First-principles data

Hf₅Ru₄Pd (No. 123); r²SCAN; energy above the convex hull: 32 meV per atom; cohesive energy (E_coh): 6.91 eV atom⁻¹; electronic DOS g(EF): 0.47 per eV per atom; unenhanced Sommerfeld coefficient γ: 11.0 mJ/(mol K²); crystallographic density Dx: 13.59 g/cm³; energy of formation including the spin-orbit interaction: -0.805 eV atom⁻¹
Tm₃Mg₂Al₂ (No. 65); r²SCAN; energy above the convex hull: 34 meV per atom; electronic DOS g(EF): 0.68 per eV per atom; unenhanced Sommerfeld coefficient γ: 11.27 mJ/(mol K²); crystallographic density Dx: 6.06 g/cm³